Computed values

formula	space group	theory	electron effective mass m* [mₑ]
KTlCu2Br4	I222	r²SCAN	5.88
TlHSe	P-1, no. 2	r²SCAN+D3(BJ)	0.24